Computed values

Crystal; Space group; System; Functional; First-shell Zn bond distance (max.) [angstrom]; Mean strain normal to the load axis [%]
orthorhombic ZnGeN₂; Pna2₁, no. 33; -2% uniaxial strain parallel to [100]; DFT (r2SCAN); 2.040; 0.512